Simulation summary

DFT-HSE06 run on rhombohedral BeHg₆Se₅Te₂ [R3m, #160] finished: volume of the conventional unit cell (hexagonal axes) = 1227 Å³, number of atoms in the cell = 42
PET-OMAD-S+D3(BJ) (machine-learned potential) run on monoclinic ordered Zr₀.₅Ti₀.₅NCl [P2/m, #10] finished: unit-cell volume (12 atoms) = 181.9 Å³
DFT (LDA) run on tetragonal KNaMnH₆ [I4̄m2, #119] finished: unit cell volume = 214.7 Å³, number of atoms in the cell = 18
PET-OMAD-S (machine-learned potential) run on tetragonal cupric oxide [P4₂/mmc, #131] finished: unit-cell volume = 42.69 Å³, number of atoms in the cell = 4, volume per atom = 10.67 Å³